1. Rb2MoI2Br4 (C2/m): r2SCAN+U+rVV10 electron effective mass along b 1.1 m₀, electron m* (∥ c) 1.2 m₀